Formula & Theory & Remark & Result & experiment \\
\hline
interface of Zn0.625Mg0.375O with ZnO on Zn0.625Mg0.375O(0001) & HSE06 + spin-orbit coupling & - & conduction band offset ΔEc (positive if lower in Zn0.625Mg0.375O) -0.536 eV; computed bandgap of Zn0.625Mg0.375O 3.341 eV; computed bandgap of ZnO 2.472 eV & - \\
In0.1875Al0.8125As0.25Sb0.75/GaAs0.125Sb0.875 on InAs(110) & HSE06 + spin-orbit coupling & - & conduction band offset ΔEc (positive if lower in In₀.₁₈₇₅Al₀.₈₁₂₅As₀.₂₅Sb₀.₇₅) -0.544 eV; valence band offset ΔEv (positive if lower in GaAs₀.₁₂₅Sb₀.₈₇₅) -0.427 eV; computed bandgap of In₀.₁₈₇₅Al₀.₈₁₂₅As₀.₂₅Sb₀.₇₅ 1.43 eV; computed bandgap of GaAs₀.₁₂₅Sb₀.₈₇₅ 0.459 eV & - \\
GaN/Al0.25Ga0.75N on GaN(10−10) & HSE06 + spin-orbit coupling & - & conduction band offset ΔEc (positive if lower in GaN) 0.243 eV; computed bandgap of GaN 3.22 eV; computed bandgap of Al₀.₂₅Ga₀.₇₅N 3.62 eV & the interface of GaN with Al0.25Ga0.75N: conduction band offset 0.36 eV (in size) \\
interface of GaSb₀.₇₅As₀.₂₅ with AlAs on In₀.₂₇₅Al₀.₇₂₅As(001) & HSE06 + spin-orbit coupling & - & conduction band offset ΔEc (positive if lower in GaSb0.75As0.25) -0.173 eV; valence band offset ΔEv (positive if lower in AlAs) 1.28 eV; computed bandgap of GaSb0.75As0.25 0.696 eV; computed bandgap of AlAs 1.81 eV & - \\
interface of Ge with Cd₀.₃₇₅Mg₀.₆₂₅S₀.₈₇₅Se₀.₁₂₅ on Ge(110) & HSE06 + spin-orbit coupling & this method failed a lab check: barrier for electrons & conduction band offset ΔEc (positive if lower in Ge) 0.065 eV & - \\
interface of Al₀.₃₇₅In₀.₆₂₅Sb with Al₀.₂₅In₀.₇₅Sb on InSb(001) & HSE06 + spin-orbit coupling & - & conduction band offset ΔEc (positive if lower in Al0.375In0.625Sb) -0.125 eV; valence band offset ΔEv (positive if lower in Al0.25In0.75Sb) -0.017 eV; computed bandgap of Al0.375In0.625Sb 0.528 eV; computed bandgap of Al0.25In0.75Sb 0.387 eV & - \\
interface of LaScO₃ with YScO₃ on SrSnO₃(001) & a dielectric-dependent hybrid + spin-orbit coupling & this method failed a lab check: barrier for electrons & conduction band offset ΔEc (positive if lower in LaScO₃) 0.237 eV & - \\
interface of Ga₀.₁₈₇₅In₀.₈₁₂₅As with In₀.₀₆₂₅Al₀.₉₃₇₅As₀.₆₂₅Sb₀.₃₇₅ on InAs(001) & HSE06 + spin-orbit coupling & - & conduction band offset ΔEc (positive if lower in Ga0.1875In0.8125As) 1.01 eV; valence band offset ΔEv (positive if lower in In₀.₀₆₂₅Al₀.₉₃₇₅As₀.₆₂₅Sb₀.₃₇₅) 0.0297 eV; computed bandgap of Ga0.1875In0.8125As 0.262 eV; computed bandgap of In₀.₀₆₂₅Al₀.₉₃₇₅As₀.₆₂₅Sb₀.₃₇₅ 1.30 eV & - \\